Calculated properties

At the r²SCAN level, SrInAsO [#186] shows a square root of the per-axis mean-square displacement (MSD) of Sr at 0 K of 0.044 Å, a square root of the per-axis mean-square displacement (MSD) of In at 0 K of 0.039 Å, a square root of the per-axis mean-square displacement (MSD) of As at 0 K of 0.043 Å and a square root of the per-axis mean-square displacement (MSD) of O at 0 K of 0.062 Å.
At the r2SCAN+rVV10 level, SiAsCl [#160] shows an E above hull of 39 meV/atom, a cohesive energy per atom of 3.71 eV atom⁻¹ and a mass density of 3.12 g cm⁻³.
At the HSE level, LuO3 (lutetium oxide) [#63] ((001) in-plane biaxial strain of -1%) shows a V/N of 11 Å³ per atom.
According to r2SCAN+rVV10, Cs2NaPmCl6 (cesium sodium promethium chloride) [#225] (remark: 4f levels left out) has an E above hull of 0.0 meV/atom and a mass density of 3.43 g cm⁻³.
According to r²SCAN, the F_i-C_Ge associate in Ge has a charge-state transition level (+1/-1) referenced to the VBM of 0.04 eV.
At the r2SCAN with HSE06 band edges level, the point defect O_F in Ba2WO3F4 [#9] (Wyck. 4a, frac. coords. 0.19 0.08 0.89) shows a charge-state transition level (+2/+1) referenced to the VBM of 0.88 eV, a charge-state transition level (+2/+1) under the CBM of 4.42 eV, a charge-state transition level (+1/0) referenced to the VBM of 1.78 eV, a charge-state transition level (+1/0) under the CBM of 3.51 eV, a charge-state transition level (0/-1) referenced to the VBM of 2.08 eV and a charge-state transition level (0/-1) under the CBM of 3.21 eV.
According to r2SCAN+rVV10, ordered Mg0.2Hg0.8S [#82] has a heat of formation of -0.5 eV atom⁻¹.
At the r2SCAN+rVV10 level, Sr2GaGeAs [#11] shows an average Bader volume of Sr of 21.3 Å³, an average Bader volume of Ga of 24.0 Å³, an average Bader volume of Ge of 41.6 Å³ and an average Bader volume of As of 36.9 Å³.
At the r²SCAN level, La2FeCoSi2 [P-4m2] shows an electronic density of states at the Fermi level N(EF) of 0.46 per eV per atom.
At the r2SCAN+rVV10 level, P63/mmc Pt2B(0001) on Fm-3m Au(111), fit 2 shows an ideal work of separation of 3.04 J/m^2, a minimum interfacial distance of 2.66 Å and a V_CPD of 0.188 eV.
According to r²SCAN, Y2SeF4 [#166] has a closest Y–F contact distance of 2.26 Å and a closest Y–Se contact distance of 3.06 Å.
According to r²SCAN, CaSnRuO6 [P-31c] (at 300 K) (remark: metallic, and in good metals electrons carry most of the heat; the lattice part leaves out scattering by electrons, so may be too high) has a phonon thermal conductivity of 4.5 W m-1 K-1, a lattice thermal conductivity without isotope scattering of 4.5 W m-1 K-1, a polycrystalline lattice thermal conductivity (100 nm grain size) of 3.1 W m-1 K-1, a thermal diffusivity of the lattice of 1.8 mm²/s, an isochoric volumetric heat capacity of 2.44 MJ/(m³ K) and an anharmonic phonon linewidth as a percentage of phonon frequency (weighted by heat capacity) of 2.4.